First-principles data

formula; symmetry; case; theory; remark; result; lab value
LiCdZn2F8; C2/m; -; r2SCAN; -; "energy above hull 34 meV/atom; cohesive energy 3.47 eV/atom; states at Fermi level 0.34 per eV per atom; unenhanced Sommerfeld coefficient 9.7 mJ/(mol K²); density 4.66 g/cm³"; -
CaV4O10; Pmm2; -; r2SCAN; -; "energy above hull 41 meV/atom; cohesive energy 5.98 eV/atom; states at Fermi level 0.29 per eV per atom; unenhanced Sommerfeld coefficient 10.3 mJ/(mol K²); density 3.49 g/cm³"; -
NiAs-type titanium monosulphide (TiS); -; -; r2SCAN; -; "isochoric heat capacity (50 K) 4.6 J/(mol K); isochoric heat capacity (100 K) 19.2 J/(mol K); isochoric heat capacity (200 K) 37.2 J/(mol K); isochoric heat capacity (298 K) 43.4 J/(mol K); isochoric heat capacity (600 K) 48.2 J/(mol K); isochoric heat capacity (1000 K) 49.2 J/(mol K)"; heat capacity 48.1 J/(mol K) (298.15 K)
Sc5Hf3N8; R-3m; element: N; r2SCAN, harmonic; -; "ratio of the lowest phonon gap's upper edge to its lower (1 if there is no gap) by r2SCAN 1.18; zero-point energy by r2SCAN 68.1 meV per atom; vibrational entropy at 298 K by r2SCAN 272 J/(mol K); mean frequency of N's vibrations by r2SCAN 499 cm⁻¹; mean force constant of N by r2SCAN 209 N/m; root-mean-square displacement of N along one axis at 0 K by r2SCAN 0.05 Å"; -
tetragonal LuSc₃N₄; P4/mmm, No. 123; -; PBEsol; -; "lowest optical phonon at the zone centre (negative if imaginary) 135.4 cm⁻¹; mean linear thermal expansion coefficient at 300 K 8.158 10⁻⁶/K; thermal expansion coefficient across the c axis at 300 K 8.098 10⁻⁶/K; thermal expansion coefficient along the c axis at 300 K 8.279 10⁻⁶/K; mean Grüneisen parameter at 300 K 1.803; heat capacity at constant pressure at 300 K 157.44 J/(mol K)"; -
SrCo4B4; P42/n; -; r2SCAN; -; "energy above hull 38 meV/atom; cohesive energy 5.30 eV/atom; states at Fermi level 0.32 per eV per atom; unenhanced Sommerfeld coefficient 6.84 mJ/(mol K²); density 6.45 g/cm³"; -
monoclinic Ba₂Zn₂In; C2/m, No. 12; -; r2SCAN; -; "energy above hull 60 meV/atom; cohesive energy 2.20 eV/atom; states at Fermi level 0.75 per eV per atom; unenhanced Sommerfeld coefficient 8.80 mJ/(mol K²); density 5.44 g/cm³"; -
CuRh3O6; Cmmm; -; r2SCAN+U; -; "energy above hull 71 meV/atom; states at Fermi level 0.43 per eV per atom; unenhanced Sommerfeld coefficient 10.1 mJ/(mol K²); density 7.15 g/cm³"; -
orthorhombic MgCuGa; Imma, No. 74; -; r2SCAN; -; "energy above hull 19 meV/atom; cohesive energy 3.02 eV/atom; states at Fermi level 0.25 per eV per atom; unenhanced Sommerfeld coefficient 1.80 mJ/(mol K²); density 5.68 g/cm³"; -
monoclinic LiLa(CO₃)₂; C2/c, No. 15; -; r2SCAN; -; "vibrational entropy (50 K) 11 J/(mol K); vibrational entropy (100 K) 44 J/(mol K); vibrational entropy (200 K) 112 J/(mol K); vibrational entropy (298 K) 168 J/(mol K); vibrational entropy (600 K) 294 J/(mol K); vibrational entropy (1000 K) 406 J/(mol K)"; -
triclinic CaAsP₂; P1̄, No. 2; -; r2SCAN; -; "vibrational entropy (50 K) 9.6 J/(mol K); vibrational entropy (100 K) 34.4 J/(mol K); vibrational entropy (200 K) 80.4 J/(mol K); vibrational entropy (298 K) 114.4 J/(mol K); vibrational entropy (600 K) 180.0 J/(mol K); vibrational entropy (1000 K) 230.0 J/(mol K)"; -
monoclinic La₃Ge₃Cl₂; C2/m, No. 12; -; r2SCAN+rVV10; -; "energy above hull 0.0 meV/atom; cohesive energy 5.06 eV/atom; states at Fermi level 0.27 per eV per atom; unenhanced Sommerfeld coefficient 5.12 mJ/(mol K²); density 5.66 g/cm³"; -
tetragonal Ba₂Pt₄ZnAs₃; P4̄m2, No. 115; -; r2SCAN; -; "energy above hull 105 meV/atom; cohesive energy 4.51 eV/atom; states at Fermi level 0.47 per eV per atom; unenhanced Sommerfeld coefficient 11.2 mJ/(mol K²); density 10.7 g/cm³; formation energy with spin-orbit coupling -0.800 eV/atom"; -
trigonal LaMgCu₂Ge₂; P3̄m1, No. 164; -; r2SCAN; -; "energy above hull 12 meV/atom; cohesive energy 4.06 eV/atom; states at Fermi level 0.37 per eV per atom; unenhanced Sommerfeld coefficient 5.28 mJ/(mol K²); density 6.53 g/cm³"; -
monoclinic LaTaN₃; Cm, No. 8; -; r2SCAN; -; "isochoric heat capacity (50 K) 19.0 J/(mol K); isochoric heat capacity (100 K) 42.5 J/(mol K); isochoric heat capacity (200 K) 75.5 J/(mol K); isochoric heat capacity (298 K) 94.0 J/(mol K); isochoric heat capacity (600 K) 115.0 J/(mol K); isochoric heat capacity (1000 K) 121.0 J/(mol K)"; -
orthorhombic Cu₂HgSiS₄; Pmn2₁, No. 31; element: Hg; a learned potential, harmonic, on a structure that the potential relaxed and DFT didn't; -; "ratio of the lowest phonon gap's upper edge to its lower (1 if there is no gap) by a learned potential 1.2; zero-point energy by a learned potential 42.4 meV per atom; vibrational entropy at 298 K by a learned potential 248.8 J/(mol K); mean frequency of Hg's vibrations by a learned potential 62 cm⁻¹; root-mean-square displacement of Hg along one axis at 298 K by a learned potential 0.135 Å"; -
orthorhombic La₂WN₄; Fddd, No. 70; -; r2SCAN; -; "isochoric heat capacity (50 K) 33.6 J/(mol K); isochoric heat capacity (100 K) 71.4 J/(mol K); isochoric heat capacity (200 K) 113.4 J/(mol K); isochoric heat capacity (298 K) 135.8 J/(mol K); isochoric heat capacity (600 K) 161.7 J/(mol K); isochoric heat capacity (1000 K) 169.4 J/(mol K)"; -
tetragonal CaLaRu₂Ge₂; P4mm, No. 99; -; r2SCAN; -; "energy above hull 0.0 meV/atom; cohesive energy 5.07 eV/atom; states at Fermi level 0.61 per eV per atom; unenhanced Sommerfeld coefficient 8.70 mJ/(mol K²); density 6.81 g/cm³"; -
tetragonal Ca₂Cu₃ZnSi₄; P4̄m2, No. 115; -; r2SCAN; -; "energy above hull 50 meV/atom; cohesive energy 3.97 eV/atom; states at Fermi level 0.30 per eV per atom; unenhanced Sommerfeld coefficient 7.1 mJ/(mol K²); density 4.58 g/cm³"; -
MnRuIr3; C2/m; -; r2SCAN; -; "energy above hull 52 meV/atom; cohesive energy 6.34 eV/atom; states at Fermi level 0.84 per eV per atom; unenhanced Sommerfeld coefficient 9.95 mJ/(mol K²); density 17.51 g/cm³; formation energy with spin-orbit coupling -0.170 eV/atom"; -
hexagonal titanium(II) oxide (TiO); P6̄2m, No. 189; +4.5% (0001) biaxial strain; PBEsol+DMFT; -; electronic heat capacity coefficient γ 0.816 mJ/(mol K²); -
triclinic Sr₃LaWN₅; P1̄, No. 2; -; PET-MAD, harmonic, on a structure that the potential relaxed and DFT didn't; -; "ratio of the lowest phonon gap's upper edge to its lower (1 if there is no gap) by a learned potential 1.13; zero-point energy by a learned potential 54.3 meV per atom; vibrational entropy at 298 K by a learned potential 258 J/(mol K)"; -
LaPdZn; Pnma; -; r2SCAN; -; "energy above hull 0.0 meV/atom; cohesive energy 3.89 eV/atom; states at Fermi level 0.75 per eV per atom; unenhanced Sommerfeld coefficient 5.31 mJ/(mol K²); density 7.99 g/cm³"; -
melt-quenched amorphous Zr₀.₆₇Lu₀.₃₃O₀.₇₃N₀.₇₃; -; -; r2SCAN+rVV10; a learned potential made the glass; "vibrational entropy at 300 K 2.50 k_B per atom; zero-point energy 64.8 meV/atom"; -